First-principles data

NiZrW<sub>3</sub>O<sub>12</sub> in R-3, (01-12)-oriented surface, slab: large / the study of adsorption in HSE06 (starting from r²SCAN's structures) / HSE06 adsorption energy of OH 1.57 eV